| Formula | Space group | Method | Harmonic heat capacity at 298 K by a learned potential [J/(mol K)] |
|---|---|---|---|
| CuNOF4 | P-1 | a learned potential, harmonic, at constant volume, on a structure that the potential relaxed and DFT didn't | 138.6 |